First-principles data

With SevenNet-0+D3(BJ) (machine-learned potential), we obtain for InGaSSe2 in Cc a VRH shear modulus G of 14.54 GPa, an isotropic Young's modulus in the Voigt–Reuss–Hill (VRH) scheme of 38.04 GPa, a frequency of the highest optical mode at Γ in the computed cell of 357.5 1/cm, a ΔE_mix vs. Imm2 Ga2SSe2 and Imm2 In2SSe2 of 0.234 meV atom⁻¹, an isotropic Poisson ratio (VRH) of 0.308 and a polycrystalline P-wave velocity of 3.261 km s⁻¹.
With PET-OMAD-S (machine-learned potential), we obtain for Ag2AlY in Fm-3m, No. 225 a VRH shear modulus G of 16.57 GPa, an isotropic Young's modulus in the Voigt–Reuss–Hill (VRH) scheme of 46.73 GPa, a c11 of 103.5 GPa, a c12 of 78.11 GPa, a c44 of 19.82 GPa and an isotropic Poisson ratio (VRH) of 0.410.